According to DFT (r2SCAN), MnRuGe (#189) has a ΔH_f of -0.3 eV atom⁻¹. At the r²SCAN+rVV10 level, Rb4Ce3InS8 (R-3m) shows a ΔH_f of -1.8 eV atom⁻¹.